Calculated properties

Task: estimate the DFT (r2SCAN) result for cubic SnRhNiMg (F-43m, No. 216).
Answer: Ni 3d projected DOS at the Fermi level (states/eV per Ni atom) 0.89, Rh 4d projected DOS at the Fermi level (states/eV per Rh atom) 0.88, Sn 5s projected DOS at the Fermi level (states/eV per Sn atom) 0.055 and Sn 5p projected DOS at the Fermi level (states/eV per Sn atom) 0.50